DFT results

| formula | symmetry | functional | Cv (r2SCAN, harmonic, T = 298 K) [J/(mol K)] |
|---|---|---|---|
| ScAl2CON | P6_3mc | r2SCAN, harmonic, at constant volume | 100.2 |